{"compound": "CdZn3SeTe3", "space_group": "R3m, no. 160", "method": "PBEsol", "unit cell volume (hexagonal axes) [Å³]": 670.2, "number of formula units Z": 3}
{"compound": "Sr2Sn", "space_group": "Fm-3m", "method": "r2SCAN", "unit cell volume (Z = 4) [Å³]": 514.1}
{"compound": "Ba2FePbO6", "space_group": "Fm-3m, no. 225", "method": "TM", "remark": "not the ground state", "unit cell volume (40 atoms) [Å³]": 558.7}
{"compound": "PtNb2S4Se2", "space_group": "C2/m, no. 12", "method": "LDA", "unit cell volume (Z = 2) [Å³]": 339.0}
{"compound": "BaSr3H4As4", "space_group": "Imm2, no. 44", "method": "MS-PBEl", "unit cell volume [Å³]": 616.9, "number of formula units Z": 2, "volume per atom [Å³]": 25.70}
{"compound": "La2BiAlO6", "space_group": "P4/mmm, no. 123", "method": "MACE-MPA-0 (machine-learned potential)", "unit cell volume [Å³]": 142.0, "number of formula units Z": 1, "volume per atom [Å³]": 14.20}
{"compound": "SnMoTe4", "space_group": "Cm, no. 8", "method": "LDA", "unit cell volume (Z = 2) [Å³]": 319.9}
{"compound": "NaSrScF6", "space_group": "P312", "method": "MS-PBEl", "unit cell volume [Å³]": 147.1, "number of formula units Z": 1, "volume per atom [Å³]": 16.35}
{"compound": "GdSc22NbTe12Se24", "space_group": "Pm, no. 6", "method": "r2SCAN+rVV10", "unit cell volume [Å³]": 1601, "number of formula units Z": 1}
{"compound": "RuFeCoGa", "space_group": "F-43m, no. 216", "method": "LDA", "unit cell volume (16 atoms) [Å³]": 189.0, "volume per atom [Å³]": 11.81}
{"compound": "GdCuO2", "space_group": "R-3m, no. 166", "method": "r2SCAN", "unit cell volume (hexagonal axes) [Å³]": 192.0, "number of atoms in the cell": 12}
{"compound": "Mg3CuO4", "space_group": "Pm-3m, no. 221", "method": "r2SCAN", "unit cell volume [Å³]": 73.66, "number of formula units Z": 1}